Simulation summary

Calculations on CsCr₂Se₄ (space group No. 10) (u: 7.5, double counting: fixed, bands: r2scan, kelvin: 600) with r2SCAN+DMFT at 600 K with U = 7.5 eV and a fixed double counting, paramagnetic, with an assumed rate for phonons (remark: sensitive to the assumed scattering) yield a paramagnetic DMFT Seebeck coefficient at 600 K of -30.1 μV/K.